## tetragonal InBa5I4 (I4/m)
r2SCAN+rVV10 results
formation energy: -1.43 eV per atom

## orthorhombic UCuNaSe3 (Cmcm)
r²SCAN results
electron effective mass: 2.70 electron masses

## rhombohedral NaSeH (R3m)
r2SCAN + SOC results
r2SCAN gap with the coupling: 3.06 eV

## ZrCoNi6 (P4/mmm)
MACE-MPA-0 (machine-learned potential) results
shear modulus (Hill average): 78.06 GPa
Young's modulus (Hill average): 205.8 GPa
elastic constant C11: 293.0 GPa
elastic constant C12: 117.8 GPa
elastic constant C13: 153.6 GPa
elastic constant C33: 260.0 GPa

## Hf2Ta4Co6Si (R-3m)
r²SCAN results
formation energy: -0.32 eV per atom

## tetragonal IrCo4Fe3 (P4/mmm)
r2SCAN + SOC results
magnetic anisotropy constant: 3.18 MJ/m³
magnetic anisotropy energy: 0.27 meV per magnetic atom
magnetic anisotropy field: 3.7 T
magnetic hardness parameter: 0.93
bound on the energy product: 914 kJ/m³
spin magnetisation: 2.14 T

## AlInAs2(001) (P-4m2) [zincblende (100)] grown on FeAs2(101) (Pnnm)
r2SCAN+rVV10 with HSE06 band edges results
valence offset (film less substrate): -0.357 eV
conduction offset (film less substrate): -0.283 eV

## (010) monoclinic NaBr·2H2O surface (P2_1/c), outermost layer H, subsurface O
r2SCAN+rVV10 results
surface energy: 0.29 J/m²

## tetragonal ZnHf (P4/nmm)
LDA results
density of states within about 0.2 eV of the Fermi level: 0.615 states/eV per atom
mean Fermi velocity: 4.082 10⁵ m/s

## triclinic NiCaP2O7 (P-1)
r2SCAN+U results
Neel temperature: 6.4 K
mean field temperature: 9.3 K
Curie Weiss temperature: -3.5 K
magnon bandwidth: 3.1 meV
fastest magnon speed: 1.0 km/s
slowest magnon speed: 0.59 km/s

## orthorhombic ordered Zr0.5Ti0.5Si (Pmn2_1)
r²SCAN results
elastic constant (C44): 99.4 GPa
elastic constant (C55): 92.0 GPa
elastic constant (C66): 148 GPa

## tetragonal AlZnMgCuTe4 (I-4)
MACE-MPA-0 (machine-learned potential) results
transverse speed of sound in a polycrystal: 1.943 km/s
elastic Debye temperature: 207.9 K